First-principles data

formula & space group & case & theory & remark & defect formation enthalpy ΔH$_f$ [eV] \\
\hline
tetragonal PdPtSc$_2$ & #123 & $\mathrm{V_{Pd}}^{0}$, pure-element reservoirs, 32-atom supercell & DFT (PBEsol) & - & 1.86 \\
tetragonal PdPtSi & #129 & $\mathrm{Pt_{Pd}}^{0}$, pure-element reservoirs, 24-atom supercell & rev-vdW-DF2 & doubtful: it includes the strain energy of another functional's geometry & 0.17 \\